1. breathing pyrochlore CuInCr4S8, at 600 K: DFT-r2SCAN frequency at 50% cumulative lattice thermal conductivity for 100 nm grains 68 1/cm, frequency at 90% cumulative lattice thermal conductivity for 100 nm grains 168 1/cm
2. Cs3Cd2Br7 (I4/mmm): DFT-HSE06 calculated energy gap 2.73 eV
3. Cr2Ir3Zn (P4/mmm): DFT-r2SCAN wavelength of the reflectance dip 480 nm, reflectance R(λ_dip) 58 %
4. C8H20Cu4N2O18P4 (P-1, no. 2): r2SCAN+rVV10 elastic stiffness C11 133 GPa, elastic stiffness C12 36.4 GPa, elastic stiffness C13 26.0 GPa, elastic stiffness C22 75.7 GPa, elastic stiffness C23 31.3 GPa, elastic stiffness C33 47.1 GPa
5. NbV5Ru6 (Cmmm): DFT-r2SCAN ΔE_f -0.28 eV atom⁻¹
6. C5H13Cl3N2Zn (P2_1, no. 4): r2SCAN+rVV10 elastic stiffness C46 0.5 GPa
7. Tl2YAcS4 (P2/m): r2SCAN+rVV10 average volume of thallium atoms by Bader partitioning 31.2 Å3, average volume of yttrium atoms by Bader partitioning 15.1 Å3, average volume of actinium atoms by Bader partitioning 24.2 Å3, average volume of sulfur atoms by Bader partitioning 31.2 Å3
8. CH4FrN3 (Pnma, no. 62): r2SCAN+rVV10 average net Bader charge per Fr atom 0.86 e, average net Bader charge per C atom 1.58 e, average net Bader charge per N atom -1.35 e, average net Bader charge per H atom 0.40 e
9. TlUO3 (Pm-3m): harmonic phonons (r2SCAN, with PBEsol+U's Born charges) mean force constant of Tl (r2SCAN) 40 N/m, RMS displacement of Tl along one axis at 298 K (r2SCAN) 0.1193 Å, lowest phonon frequency ω_min across Γ (acoustic modes excluded) and the cell-doubling q-points from r2SCAN 48 1/cm
10. WBO4 (I-4, no. 82): r2SCAN-L density of states N(E) averaged over approximately E_F ± 0.2 eV 0.706 states/eV per atom
11. C14H15NO2 (P21): r2SCAN+rVV10 ΔE_f -0.16 eV atom⁻¹
12. TlHg3As2Cl3 (Pbcm, no. 57): r2SCAN+rVV10 ΔE_f -0.65 eV atom⁻¹
13. TlFeBr4 (Pnna, no. 52): r2SCAN+U+rVV10 shifted to the HSE06 gap calculated absorption onset relative to the band gap 0.08 eV, direct absorption onset at α = 10 μm⁻¹ 2.84 eV, α_dir(589 nm) 0.00 per μm, ideal solar cell efficiency for a 0.5 μm thick absorber with direct absorption only 8.2 %
14. Ni3Ga2Al (P-3m1, no. 164): DFT-r2SCAN phonon-induced electrical resistivity parallel to the basal plane at room temperature 8.475 micro-ohm cm, phonon-limited resistivity along the c axis at room temperature 8.747 micro-ohm cm, electron-phonon interaction constant lambda 0.392, electron MFP at room temperature 11.63 nm
15. SrBi6V4O20 (P-1), neutral Sr vacancy, Sr-rich: DFT-r2SCAN energy of formation 10.13 eV
16. ZnS (Pmmn, no. 59): DFT (LDA) calculated lowest direct bandgap 1.875 eV; vs measured: ZnS (sphalerite, F-43m): band gap = 3.6 eV